Simulation summary

Task: estimate the HSE06 hybrid DFT result for Hg2STe (P-4m2, #115) (biaxial ε_∥ = +2%, (001) plane).
Answer: E(ε) − E(0) 3.228 meV per atom and average in-plane stress (σ_xx + σ_yy)/2 (tensile > 0) 0.893 GPa

Task: estimate the r2SCAN meta-GGA result for the (1 1 0) surface of Hf3SiO8 (P-43m, #215) (HfSiO4-terminated, with 2 O beneath and, on the other side, terminated by 2 O, with 2 Hf beneath).
Answer: mean surface energy γ 1.72 J/m^2, energy of filled surface states above the top of the valence band 0.89 eV and tensile surface stress averaged over both faces and all in-plane directions 0.4 N/m